crystal	space group	system	theory	remark	result
TaFe₄	I4/m	-	DFT (r2SCAN)	-	interband ε2 (3 eV) 19; interband ε2 (5 eV) 11
Na₃Cr₂ZrTe₆	C2/m	-	r2SCAN+rVV10	-	volume 27 Å³ per atom
Tl4CrI6	P4/mnc	-	r2SCAN+U+rVV10	-	energy above hull 0.0 meV/atom; density 6.85 g/cm³; formation energy with spin-orbit coupling -0.620 eV/atom
In₀.₆₂₅Al₀.₁₈₇₅Ga₀.₁₈₇₅As/In₀.₆₈₇₅Al₀.₁₂₅Ga₀.₁₈₇₅As₀.₃₁₂₅P₀.₆₈₇₅ heterojunction, (001) orientation, at the in-plane lattice constant of InP	-	-	HSE06 + SOC	-	electron barrier from the first layer into the second 0.216 eV; hole barrier from the first layer into the second 0.210 eV; theoretical first layer's gap 0.856 eV; theoretical second layer's gap 1.28 eV
Sc₃MgRh₄	R3̄m	-	DFT (r2SCAN)	-	mean Bader charge (Sc) 1.57 e; mean Bader charge (Mg) 1.57 e; mean Bader charge (Rh) -1.57 e
Ti₄PdAl	P4/mmm	-	DFT (r2SCAN)	-	unscreened plasma energy of free electrons 3.97 eV; least unscreened plasma energy over polarisations 2.63 eV; lowest plasmon 15.70 eV; plasmonic quality −ε1/ε2 at 633 nm 0.21; sunlight absorbed by an opaque piece 40 %; daylight through a 10 nm film 20 %
PbH3Br	Cmc21	-	r2SCAN+D3(BJ)	-	volume 19 Å³ per atom
Gd2SiO5	P21/c	(100) surface, ending in O over Gd, O and SiO	DFT (r2SCAN)	-	surface energy 0.8 J/m²
SrCoNiAs2	I-4m2	-	DFT (r2SCAN)	-	bulk modulus 73 GPa
AgCu2TeSe	P21/m	-	DFT (r2SCAN)	-	colour CIELAB (L*) 53; colour CIELAB (a*) -8; colour CIELAB (b*) -14; colour CIELAB (C*) 16
LiPb₂OsO₆	I4/m	-	DFT (r2SCAN)	-	states at the Fermi level 0.21 per eV per atom
alpha-VIr	Cmmm	-	hybrid DFT (HSE06)	-	energy of formation -0.8 eV per atom
BiCO3	R-3m	-	r2SCAN+rVV10 and r2SCAN	-	strongest infrared line 1476 cm-1; strongest infrared line's intensity 2019 km/mol; total infrared intensity 3575 km/mol; highest polar longitudinal frequency 1528 cm-1
YPt₅Ga₂	Immm	-	DFT (r2SCAN)	-	elastic constant (C11) 211 GPa; elastic constant (C12) 153 GPa; elastic constant (C13) 129 GPa; elastic constant (C22) 316 GPa; elastic constant (C23) 165 GPa; elastic constant (C33) 226 GPa
GaVO₄	Pnc2	-	MGGAC	doubtful	hole mass (harmonic mean over directions) 2.501 m_e
Zr₂Cu₄As₅	I4/mmm	-	DFT (r2SCAN)	-	plasma frequency 3.62 eV; rms Fermi velocity 6.11 ×10⁵ m/s; resistivity times mean free path 24.8 ×10⁻¹⁶ Ω m²; lowest plasma frequency 1.70 eV; highest plasma frequency 4.27 eV; resistivity times mean free path along best axis 18.4 ×10⁻¹⁶ Ω m²